Formula  Space group  System  Theory  Remark  Result
hexagonal Sc3Ru3GeP2  P-62m  -  r²SCAN  -  plasma energy 3.88 eV; rms Fermi velocity ⟨v_F²⟩^(1/2) 5.81 ×10⁵ m/s; λ × ρ0 20.0 ×10⁻¹⁶ Ω m²; minimum unscreened plasma frequency 1.34 eV; largest principal plasma frequency 6.44 eV; best-axis ρλ 7.53 ×10⁻¹⁶ Ω m²
P4/mmm MnPt(101) on P-31m Ta2N(10-10)  -  -  r²SCAN+rVV10  -  work per unit area to separate the interface into two free surfaces 3.78 J/m^2; minimum atom–atom distance between film and substrate 2.20 angstrom; ΔΦ (MnPt relative to Ta2N) 0.74 eV
Lu(NO3)(OH)2  P21  -  r²SCAN+rVV10  -  hole DOS effective mass 18 m_0; valence-band effective DOS at 300 K 1.9e+21 cm⁻³; ΔE(VB1–VB2) 0.00 eV
hexagonal BaGeAs  P-6m2  -  r²SCAN  -  atomic volume 29.1 Å^3/atom
tetragonal La12YSn3 (001) surface  P4/mmm  outermost layer LaSn, subsurface 2 La, LaSn, 2 La and LaSn  r²SCAN  -  WF 2.66 eV
rhombohedral Cs4EuSn3Se9  R3  -  r²SCAN+rVV10  -  Vzz(Eu) -1.77 ×10²¹ V/m²; electric field gradient asymmetry η at the europium nucleus 0.00; absolute value of the nuclear quadrupole coupling constant of europium 38.6 MHz; highest-frequency Eu NQR line 11.6 MHz; Vzz(Sn) 9.42 ×10²¹ V/m²; electric field gradient asymmetry η at the tin nucleus 0.84
monoclinic RbSmMgS3  P21/m  -  r²SCAN+rVV10  4f levels left out  E_hull 87 meV atom⁻¹; density ρ 3.44 g/cm3
Ba3CaGe2  Ibam  -  r²SCAN  -  E_hull 43 meV atom⁻¹; cohesive energy (E_coh) 3.30 eV/atom; density ρ 4.36 g/cm3